{"compound": "MgTe₂O₅", "space_group": "P4₂/nbc, no. 133", "method": "HSEsol", "cell volume V (64 atoms) [Å³]": 921.6}
{"compound": "NiCu3", "space_group": "Cmmm", "method": "AM05", "cell volume V (Z = 2) [Å³]": 87.32}
{"compound": "intermetallic WRu₂In", "space_group": "Fm3̄m, no. 225", "method": "r2SCAN+SOC", "cell volume V [Å³]": 248.0, "number of formula units Z": 4}
{"compound": "intermetallic Ca₂Au₃Al", "space_group": "P6₃/mmc, no. 194", "method": "DFT (PBE)", "cell volume V (Z = 2) [Å³]": 254.4}